DFT results

Calculations on Sr2SiO3Cl2(100) [I4/m] (top layer half a layer of Sr4O4Cl2, then Si) with r2SCAN meta-GGA yield a vertical relaxation of surface oxygen (negative towards the centre of the slab) of -0.09 Å, a vertical relaxation of surface strontium (negative towards the centre of the slab) of -0.27 Å and a vertical relaxation of surface chlorine (negative towards the centre of the slab) of -0.19 Å. Calculations on K2NaN3H6(100) [P42/m] (top layer half a layer of K, then Na) with r2SCAN meta-GGA yield a vertical relaxation of surface potassium (negative towards the centre of the slab) of -0.39 Å. With r2SCAN+U, we obtain for the (100) surface of TbVO3 [Pnma] (ending in 2 O over Tb) a vertical relaxation of surface oxygen (negative towards the centre of the slab) of -0.21 Å. With r2SCAN meta-GGA, we obtain for the (10-1) surface of YFeSi2 [P21/m] (ending in Y over Fe) a vertical relaxation of surface yttrium (negative towards the centre of the slab) of -0.26 Å. Calculations on the (110) surface of BeP2 [C2/c] (ending in 2 P over BeP) with r2SCAN meta-GGA yield a vertical relaxation of surface phosphorus (negative towards the centre of the slab) of 0.15 Å. With r2SCAN+U, we obtain for the (100) surface of NiV2O6·4H2O [C2/c] (ending in O over VH) a vertical relaxation of surface oxygen (negative towards the centre of the slab) of 0.23 Å. Calculations on the (001) surface of BaTi2O5 [C2/m] (ending in half a plane of Ba over O) with r2SCAN meta-GGA yield a vertical relaxation of surface barium (negative towards the centre of the slab) of -0.24 Å. Calculations on the (001) surface of Ba3Sr4O7 [Immm] (ending in half a plane of BaO over SrO) with r2SCAN meta-GGA yield a vertical relaxation of surface oxygen (negative towards the centre of the slab) of -0.40 Å and a vertical relaxation of surface barium (negative towards the centre of the slab) of -0.08 Å. Calculations on ZnP4O11(01-1) [P-1] (top layer O (out of 3 O), then 2 O (out of 3 O) and O) with r2SCAN meta-GGA yield a vertical relaxation of surface oxygen (negative towards the centre of the slab) of -0.09 Å. Calculations on CdMgSe2(11-20) [R3m] (top layer CdMgSe2, then CdMgSe2) with r2SCAN+rVV10 yield a vertical relaxation of surface cadmium (negative towards the centre of the slab) of -0.46 Å and a vertical relaxation of surface magnesium (negative towards the centre of the slab) of -0.48 Å. With r2SCAN meta-GGA, we obtain for SnZnCa(10-10) [P63/mmc] (top layer half a layer of Ca, then ZnSn) a vertical relaxation of surface calcium (negative towards the centre of the slab) of -0.24 Å. With r2SCAN meta-GGA, we obtain for the (10-10) surface of Pr2Zn6Ge3 [P-62m] (ending in Ge over Pr) a vertical relaxation of surface germanium (negative towards the centre of the slab) of 0.06 Å. With r2SCAN meta-GGA, we obtain for Rh3VTi4(100) [I4/mmm] (top layer Rh3VTi4, then Rh3VTi4) a vertical relaxation of surface rhodium (negative towards the centre of the slab) of -0.16 Å, a vertical relaxation of surface titanium (negative towards the centre of the slab) of 0.02 Å and a vertical relaxation of surface vanadium (negative towards the centre of the slab) of 0.05 Å. Calculations on the (010) surface of AgInTiS3 [Cmcm] (ending in Ag over In) with r2SCAN meta-GGA yield a vertical relaxation of surface silver (negative towards the centre of the slab) of -0.71 Å. Calculations on the (110) surface of Sr2Fe2O5 [Ima2] (ending in half a plane of Fe over SrO) with r2SCAN+U yield a vertical relaxation of surface iron (negative towards the centre of the slab) of -0.51 Å. With r2SCAN meta-GGA, we obtain for the (01-1) surface of SrBi2B4O10 [P-1] (ending in O over O and Bi) a vertical relaxation of surface oxygen (negative towards the centre of the slab) of -0.08 Å.